Computed values

At the r2SCAN+U level, CuMn2(PO4)2 [P-1] shows a F_vib including zero-point energy at 50 K of 85 meV/atom, a F_vib including zero-point energy at 100 K of 83 meV/atom, a F_vib including zero-point energy at 200 K of 75 meV/atom, a F_vib including zero-point energy at 298 K of 60 meV/atom, a F_vib including zero-point energy at 600 K of -18 meV/atom and a F_vib including zero-point energy at 1000 K of -174 meV/atom.
According to DFT-r2SCAN, KNaPrNbO5 [P4/nmm] has a F_vib including zero-point energy at 50 K of 57 meV/atom, a F_vib including zero-point energy at 100 K of 55 meV/atom, a F_vib including zero-point energy at 200 K of 42 meV/atom, a F_vib including zero-point energy at 298 K of 22 meV/atom, a F_vib including zero-point energy at 600 K of -79 meV/atom and a F_vib including zero-point energy at 1000 K of -269 meV/atom.
According to r2SCAN+rVV10, monoclinic BaS6Sr5 [#12] has a F_vib including zero-point energy at 50 K of 29 meV/atom, a F_vib including zero-point energy at 100 K of 25 meV/atom, a F_vib including zero-point energy at 200 K of 5 meV/atom, a F_vib including zero-point energy at 298 K of -26 meV/atom, a F_vib including zero-point energy at 600 K of -163 meV/atom and a F_vib including zero-point energy at 1000 K of -405 meV/atom.
At the DFT-r2SCAN level, hexagonal Ge3LaV [#194] shows a F_vib including zero-point energy at 50 K of 30 meV/atom, a F_vib including zero-point energy at 100 K of 27 meV/atom, a F_vib including zero-point energy at 200 K of 8 meV/atom, a F_vib including zero-point energy at 298 K of -22 meV/atom, a F_vib including zero-point energy at 600 K of -156 meV/atom and a F_vib including zero-point energy at 1000 K of -393 meV/atom.
At the DFT-r2SCAN level, Na2YbGeO4 [I-42m] shows a F_vib including zero-point energy at 50 K of 57 meV/atom, a F_vib including zero-point energy at 100 K of 55 meV/atom, a F_vib including zero-point energy at 200 K of 43 meV/atom, a F_vib including zero-point energy at 298 K of 23 meV/atom, a F_vib including zero-point energy at 600 K of -77 meV/atom and a F_vib including zero-point energy at 1000 K of -266 meV/atom.
At the DFT-r2SCAN level, tetragonal AlC4Ti8 [#87] shows a F_vib including zero-point energy at 50 K of 67 meV/atom, a F_vib including zero-point energy at 100 K of 66 meV/atom, a F_vib including zero-point energy at 200 K of 59 meV/atom, a F_vib including zero-point energy at 298 K of 44 meV/atom, a F_vib including zero-point energy at 600 K of -38 meV/atom and a F_vib including zero-point energy at 1000 K of -202 meV/atom.
At the r2SCAN+rVV10 level, hexagonal indium zinc sulfide [#164] shows a F_vib including zero-point energy at 50 K of 35 meV/atom, a F_vib including zero-point energy at 100 K of 30 meV/atom, a F_vib including zero-point energy at 200 K of 11 meV/atom, a F_vib including zero-point energy at 298 K of -19 meV/atom, a F_vib including zero-point energy at 600 K of -151 meV/atom and a F_vib including zero-point energy at 1000 K of -386 meV/atom.
According to r2SCAN+U, MgCo2SbO6 [R3] has a F_vib including zero-point energy at 50 K of 74 meV/atom, a F_vib including zero-point energy at 100 K of 73 meV/atom, a F_vib including zero-point energy at 200 K of 67 meV/atom, a F_vib including zero-point energy at 298 K of 55 meV/atom, a F_vib including zero-point energy at 600 K of -19 meV/atom and a F_vib including zero-point energy at 1000 K of -170 meV/atom.
At the DFT-r2SCAN level, orthorhombic Co2Sc3Si3 [#63] shows a F_vib including zero-point energy at 50 K of 46 meV/atom, a F_vib including zero-point energy at 100 K of 44 meV/atom, a F_vib including zero-point energy at 200 K of 33 meV/atom, a F_vib including zero-point energy at 298 K of 12 meV/atom, a F_vib including zero-point energy at 600 K of -92 meV/atom and a F_vib including zero-point energy at 1000 K of -287 meV/atom.
According to DFT-r2SCAN, trigonal Cr2N (dichromium nitride) [#162] has a F_vib including zero-point energy at 50 K of 63 meV/atom, a F_vib including zero-point energy at 100 K of 62 meV/atom, a F_vib including zero-point energy at 200 K of 55 meV/atom, a F_vib including zero-point energy at 298 K of 39 meV/atom, a F_vib including zero-point energy at 600 K of -45 meV/atom and a F_vib including zero-point energy at 1000 K of -212 meV/atom.
According to DFT-r2SCAN, tetragonal IrO4Ta [#109] has a F_vib including zero-point energy at 50 K of 72 meV/atom, a F_vib including zero-point energy at 100 K of 71 meV/atom, a F_vib including zero-point energy at 200 K of 62 meV/atom, a F_vib including zero-point energy at 298 K of 47 meV/atom, a F_vib including zero-point energy at 600 K of -36 meV/atom and a F_vib including zero-point energy at 1000 K of -200 meV/atom.
At the r2SCAN+U level, kieserite-type NiSeO4·H2O shows a F_vib including zero-point energy at 50 K of 129 meV/atom, a F_vib including zero-point energy at 100 K of 128 meV/atom, a F_vib including zero-point energy at 200 K of 121 meV/atom, a F_vib including zero-point energy at 298 K of 108 meV/atom, a F_vib including zero-point energy at 600 K of 38 meV/atom and a F_vib including zero-point energy at 1000 K of -101 meV/atom.